Calculated properties

| Crystal | Space group | System | Functional | Remark | Result |
|---|---|---|---|---|---|
| orthorhombic Cr2N4NbTi | Pmm2, no. 25 | under 4.5 GPa | DFT (PBEsol) | - | density of states within about 0.2 eV of the Fermi level 0.354 states/eV per atom; spin polarisation near the Fermi level -39.16 %; largest spin moment on one atom 1.998 μB |
| rhombohedral CN2OSr2 | R-3m, no. 166 | Li_{Sr} | r2SCAN with HSE06 band edges | further charges may be stable | zero phonon line (electron capture at charge 0) 3.99 eV; relaxation energy (electron capture at charge 0) 0.78 eV; mean phonon energy (electron capture at charge 0) 51 meV; lower bound on the Huang Rhys factor (electron capture at charge 0) 15.3; classical barrier to nonradiative capture (electron capture at charge 0) 3.33 eV; emission peak if radiative (electron capture at charge 0) 3.21 eV |
| hexagonal Ga3Mg2Rh | P63/mmc, no. 194 | - | r2SCAN meta-GGA | - | unscreened plasma energy of free electrons 5.29 eV; least unscreened plasma energy over polarisations 5.11 eV; lowest plasmon 15.03 eV; plasmonic quality −ε1/ε2 at 633 nm 0.04; sunlight absorbed by an opaque piece 39 %; daylight through a 10 nm film 19 % |
| RuNi3Cu4 | P-4m2 | - | DFT (PBEsol) | - | volume 11.3 Å³/atom |